{"compound": "C1 Se1 Ti2", "space_group": "P6_3/mmc", "method": "r2SCAN", "Vzz at the Se nucleus [×10²¹ V/m²]": 5.26, "Se-site field-gradient asymmetry parameter": 0.00}
{"compound": "Nb6 Sn6 Zr1", "space_group": "P6/mmm", "method": "r2SCAN", "4d orbital population per Zr atom (occupied states)": 3.0, "zirconium 4d band centre (filled states only, Fermi level at zero) [eV]": -1.90, "4d orbital population per Nb atom (occupied states)": 4.3, "niobium 4d band centre (filled states only, Fermi level at zero) [eV]": -2.34, "5s orbital population per Sn atom (occupied states)": 1.3, "tin 5s band centre (filled states only, Fermi level at zero) [eV]": -7.96}
{"compound": "Ba2 Co1 O6 Sb1", "space_group": "Fm-3m", "method": "r2SCAN", "remark": "not the ground state", "total magnetic moment per atom [Bohr magnetons per atom]": 0.4}
{"compound": "ordered Ba2.5Sr0.5Pt2", "space_group": "C2/m", "method": "r2SCAN", "barium 5d density of states at the Fermi energy per eV per barium atom": 0.47, "strontium 4d density of states at the Fermi energy per eV per strontium atom": 0.22, "platinum 5d density of states at the Fermi energy per eV per platinum atom": 0.039}
{"compound": "Sr6Pd2Cu", "space_group": "C2/m", "method": "r2SCAN+rVV10", "C_abs/V of a small sphere in water (400–700 nm) [μm²/μm³]": 46, "C_abs/V of a small sphere in water (700–1350 nm) [μm²/μm³]": 7.3}
{"compound": "monoclinic FeAsO4", "space_group": "P2_1/c", "method": "r2SCAN+U", "shear modulus [GPa]": 41, "Young's modulus (Y) [GPa]": 105}
{"compound": "Cs2 Li1 S4 V1", "space_group": "Fddd", "method": "r2SCAN+rVV10", "linear pressure coefficient of Eg [meV/GPa]": -33.2, "theoretical derivative of the band gap with respect to ln V [eV]": 0.57, "theoretical hydrostatic deformation potential of the lowest direct gap (dE/d ln V) [eV]": 0.57, "K [GPa]": 17.2}
{"compound": "film of SrSe(100) [Fm-3m] on In4Te3(010) [Pnnm]", "method": "r2SCAN+rVV10 with HSE06 band edges", "valence band offset ΔEv (positive if lower in In4Te3) [eV]": -1.24, "conduction band offset ΔEc (positive if lower in In4Te3) [eV]": 1.23}